Li₁₂Au₄SO₁₁ (space group Amm2) | PET-MAD-S 1.6 (machine-learned potential) | unit cell volume 627.0 Å³ | number of formula units Z 2
Sr2ZnF6 (space group I4/mmm) | LDA | cell volume (Z = 2) 225.7 Å³ | volume per atom 12.54 Å³
LiCoF₄ (space group P2₁/c) | r2SCAN+U | volume of the unit cell (12 atoms) 127.8 Å³
Ca2TiRuO6 (space group P21/c) | r²SCAN | cell volume V 224.8 Å³ | number of formula units Z 2
Cr₂Ti₄O₁₁ (space group P1̄) | r2SCAN+U | conventional cell volume (34 atoms) 350.9 Å³ | volume per atom 10.32 Å³
InF₃ (space group R3̄c) | PBEsol | unit cell volume (hexagonal axes, Z = 6) 365.5 Å³
AlW3 (space group P4/mmm) | LAK | unit cell volume (Z = 1) 63.97 Å³
Zr₄MoAu₃ (space group P4/mmm) | r²SCAN | cell volume V 157.0 Å³ | number of formula units Z 1 | volume per atom 19.62 Å³
InGaSTe (space group P1) | SCAN+rVV10 | cell volume V (4 atoms) 111.4 Å³
Ta₁₁NbCr₄ (space group Pm3̄m) | PET-OMat-S (machine-learned potential) | unit cell volume 265.9 Å³ | number of atoms in the cell 16
BaSr3Ga4Si4 (space group P-6m2) | PBEsol | volume of the unit cell 286.7 Å³ | number of formula units Z 1
MgSb₂Te₄ (space group R3̄m) | r2SCAN+rVV10 | unit cell volume (hexagonal axes, 21 atoms) 654.6 Å³